Simulation summary

r2SCAN+rVV10 run on C28H18Cl6 (#2) finished: K/μ = 2.80, longitudinal sound velocity v_L = 3.33 km s⁻¹, v_t = 1.64 km s⁻¹, average sound speed v_avg = 1.84 km s⁻¹, θ_D = 243 K, minimum lattice thermal conductivity = 0.72 W/(m K)
DFT (r2SCAN) run on FePd6Sb (iron palladium antimonide) (#123) (remark: metallic, and in good metals electrons carry most of the heat) finished: K/μ = 2.96, longitudinal sound velocity v_L = 4.77 km s⁻¹, v_t = 2.30 km s⁻¹, average sound speed v_avg = 2.59 km s⁻¹, θ_D = 310 K, minimum lattice thermal conductivity = 0.85 W/(m K)
r2SCAN+rVV10 run on Al2Te3 (aluminium telluride) (#9) finished: K/μ = 1.56, longitudinal sound velocity v_L = 3.48 km s⁻¹, v_t = 2.04 km s⁻¹, average sound speed v_avg = 2.26 km s⁻¹, θ_D = 213 K, minimum lattice thermal conductivity = 0.42 W/(m K)
DFT (r2SCAN) run on PuPt (Cmcm) (remark: metallic, and in good metals electrons carry most of the heat) finished: K/μ = 3.39, longitudinal sound velocity v_L = 3.00 km s⁻¹, v_t = 1.38 km s⁻¹, average sound speed v_avg = 1.56 km s⁻¹, θ_D = 163 K, minimum lattice thermal conductivity = 0.39 W/(m K)
DFT (r2SCAN) run on CaFe3Si2 (calcium iron silicide) (#194) (remark: metallic, and in good metals electrons carry most of the heat) finished: K/μ = 1.54, longitudinal sound velocity v_L = 6.21 km s⁻¹, v_t = 3.66 km s⁻¹, average sound speed v_avg = 4.06 km s⁻¹, θ_D = 482 K, minimum lattice thermal conductivity = 1.2 W/(m K)
DFT (r2SCAN) run on Y6P3Se2S (#12) (remark: metallic, and in good metals electrons carry most of the heat) finished: K/μ = 1.50, longitudinal sound velocity v_L = 5.80 km s⁻¹, v_t = 3.45 km s⁻¹, average sound speed v_avg = 3.82 km s⁻¹, θ_D = 400 K, minimum lattice thermal conductivity = 0.87 W/(m K)
DFT (r2SCAN) run on ordered Sr3Mg0.5Zn0.5 (#139) (remark: metallic, and in good metals electrons carry most of the heat) finished: K/μ = 1.58, longitudinal sound velocity v_L = 3.17 km s⁻¹, v_t = 1.86 km s⁻¹, average sound speed v_avg = 2.06 km s⁻¹, θ_D = 173 K, minimum lattice thermal conductivity = 0.31 W/(m K)
DFT (r2SCAN) run on SrCoNiSi2 (I-4m2) (remark: metallic, and in good metals electrons carry most of the heat) finished: K/μ = 1.21, longitudinal sound velocity v_L = 5.41 km s⁻¹, v_t = 3.39 km s⁻¹, average sound speed v_avg = 3.73 km s⁻¹, θ_D = 434 K, minimum lattice thermal conductivity = 1.0 W/(m K)
DFT (r2SCAN) run on DyCuW2O8 (dysprosium copper tungsten oxide) (#2) finished: K/μ = 1.97, longitudinal sound velocity v_L = 4.63 km s⁻¹, v_t = 2.54 km s⁻¹, average sound speed v_avg = 2.84 km s⁻¹, θ_D = 361 K, minimum lattice thermal conductivity = 0.99 W/(m K)
r2SCAN+U run on Sr2LaV3O9 (strontium lanthanum vanadium oxide) (#12) finished: K/μ = 1.72, longitudinal sound velocity v_L = 7.52 km s⁻¹, v_t = 4.31 km s⁻¹, average sound speed v_avg = 4.78 km s⁻¹, θ_D = 628 K, minimum lattice thermal conductivity = 1.7 W/(m K)
DFT (r2SCAN) run on CaNb3Se6 (calcium niobium selenide) (#193) (remark: metallic, and in good metals electrons carry most of the heat) finished: K/μ = 1.56, longitudinal sound velocity v_L = 4.39 km s⁻¹, v_t = 2.58 km s⁻¹, average sound speed v_avg = 2.86 km s⁻¹, θ_D = 297 K, minimum lattice thermal conductivity = 0.64 W/(m K)
r2SCAN+rVV10 run on Ba7As4O (#12) finished: K/μ = 2.10, longitudinal sound velocity v_L = 3.15 km s⁻¹, v_t = 1.70 km s⁻¹, average sound speed v_avg = 1.90 km s⁻¹, θ_D = 171 K, minimum lattice thermal conductivity = 0.33 W/(m K)
DFT (r2SCAN) run on Ca3SeO6 (#148) finished: K/μ = 2.26, longitudinal sound velocity v_L = 7.06 km s⁻¹, v_t = 3.72 km s⁻¹, average sound speed v_avg = 4.16 km s⁻¹, θ_D = 526 K, minimum lattice thermal conductivity = 1.5 W/(m K)
DFT (r2SCAN) run on YZrAs (I4/mmm) (remark: metallic, and in good metals electrons carry most of the heat) finished: K/μ = 1.73, longitudinal sound velocity v_L = 5.08 km s⁻¹, v_t = 2.90 km s⁻¹, average sound speed v_avg = 3.22 km s⁻¹, θ_D = 342 K, minimum lattice thermal conductivity = 0.77 W/(m K)
DFT (r2SCAN) run on Sc3Ni2Zn (P4/mmm) (remark: metallic, and in good metals electrons carry most of the heat) finished: K/μ = 2.08, longitudinal sound velocity v_L = 5.62 km s⁻¹, v_t = 3.04 km s⁻¹, average sound speed v_avg = 3.39 km s⁻¹, θ_D = 397 K, minimum lattice thermal conductivity = 1.0 W/(m K)
DFT (r2SCAN) run on La6Mg23Si (Fm-3m) (remark: metallic, and in good metals electrons carry most of the heat) finished: K/μ = 1.87, longitudinal sound velocity v_L = 4.76 km s⁻¹, v_t = 2.66 km s⁻¹, average sound speed v_avg = 2.96 km s⁻¹, θ_D = 297 K, minimum lattice thermal conductivity = 0.63 W/(m K)